{"formula": "Ni4 Si1", "sg": "No. 87", "xc": "DFT-r2SCAN", "elastic constant (C16) [GPa]": -54.2}
{"formula": "Hf1 Mo2 V8 W1", "sg": "No. 156", "case": "at 10 GPa", "xc": "MACE-MPA-0 (machine-learned potential)", "volume [Å³ per atom]": 14.0}
{"formula": "olivine-type Cd2GeO4", "sg": "Pnma", "xc": "DFT-r2SCAN", "field gradient Vzz (Ge) [×10²¹ V/m²]": -4.09, "field gradient's asymmetry (Ge)": 0.96, "quadrupole coupling size (Ge) [MHz]": 19.4, "highest NQR line (Ge) [MHz]": 2.97}
{"formula": "Bi2 Mn1 O8 Pt1", "sg": "No. 65", "xc": "DFT-r2SCAN", "resistivity times mean free path along worst axis [×10⁻¹⁶ Ω m²]": 58.3}
{"formula": "Al1 Mg1 O5 P1", "sg": "No. 14", "xc": "DFT-r2SCAN", "rms displacement at 298 K (Mg, a) [Å]": 0.087, "rms displacement at 298 K (Mg, b) [Å]": 0.075, "rms displacement at 298 K (Mg, c) [Å]": 0.081, "rms displacement at 298 K (Al, a) [Å]": 0.071, "rms displacement at 298 K (Al, b) [Å]": 0.069, "rms displacement at 298 K (Al, c) [Å]": 0.071}
{"formula": "Fe2 Sn1 Ta1", "sg": "No. 225", "xc": "DFT-r2SCAN", "shear modulus [GPa]": 98.6, "Young's modulus [GPa]": 247, "Poisson ratio": 0.25, "density [g/cm³]": 11.6, "hydrostatic bulk modulus [GPa]": 168, "universal anisotropy index": 0.18}
{"formula": "Li2 Na1 S2 Se2 Ta1", "sg": "No. 42", "xc": "G0W0+BSE", "binding energy of the lowest direct exciton [eV]": 1.231, "energy of the lowest bright exciton [eV]": 3.595, "refractive index at 589 nm with excitons": 2.164}
{"formula": "C6 N6 Ni1 Pt1", "sg": "No. 225", "xc": "DFT-r2SCAN", "vibrational free energy (50 K) [meV/atom]": 112, "vibrational free energy (100 K) [meV/atom]": 110, "vibrational free energy (200 K) [meV/atom]": 101, "vibrational free energy (298 K) [meV/atom]": 86, "vibrational free energy (600 K) [meV/atom]": 6, "vibrational free energy (1000 K) [meV/atom]": -150}
{"formula": "Mg1 O3 Pt1", "sg": "No. 161", "xc": "DFT-r2SCAN", "energy above hull [meV/atom]": 21, "cohesive energy [eV/atom]": 4.76, "density [g/cm³]": 8.46, "formation energy with spin-orbit coupling [eV/atom]": -1.589}
{"formula": "Ti3Mn3Ge2Si", "sg": "P-62m", "case": "double counting: fixed, bands: pbesol, kelvin: 600", "xc": "PBEsol+DMFT at 600 K with a fixed double counting", "magnetic ions' share of the states at the poorer edge of the gap by DMFT, taken as 0 if there is no gap or a wide band sets it [%]": 0.00}
{"formula": "Au1 Sc3", "sg": "No. 71", "xc": "DFT-r2SCAN", "permittivity at 633 nm (ε1)": -2.4, "permittivity at 633 nm (ε2)": 13}
{"formula": "Au2 Ga1 Y1 Zn2", "sg": "No. 164", "xc": "DFT-r2SCAN", "plasma frequency [eV]": 5.75, "rms Fermi velocity [×10⁵ m/s]": 8.18, "resistivity times mean free path [×10⁻¹⁶ Ω m²]": 13.0, "lowest plasma frequency [eV]": 5.50, "highest plasma frequency [eV]": 5.87, "resistivity times mean free path along best axis [×10⁻¹⁶ Ω m²]": 12.7}
{"formula": "Ca2 Pd9 Zr1", "sg": "No. 123", "xc": "DFT-r2SCAN", "nearest neighbours (Pd–Pd) [Å]": 2.79, "nearest neighbours (Zr–Pd) [Å]": 2.79, "nearest neighbours (Ca–Pd) [Å]": 2.87}
{"formula": "Au4 Ga3 Sr2 Zn1", "sg": "No. 115", "xc": "DFT-r2SCAN", "width of hyperbolic range [eV]": 0.00, "mean interband ε2 from 800 to 2500 nm": 33}
{"formula": "Ag1 K2 P1", "sg": "No. 63", "case": "electrons as charge carriers", "xc": "HSE06 + spin-orbit coupling", "Seebeck coefficient at 600 K (doping 1e+18 per cm³) [μV/K]": -492, "Seebeck coefficient at 600 K (doping 1e+19 per cm³) [μV/K]": -297, "Seebeck coefficient at 600 K (doping 1e+20 per cm³) [μV/K]": -128, "Seebeck coefficient at 600 K (doping 1e+21 per cm³) [μV/K]": -58}
{"formula": "CdCu2O3", "sg": "Pmmn", "xc": "DFT-r2SCAN", "formation energy [eV per atom]": -0.85}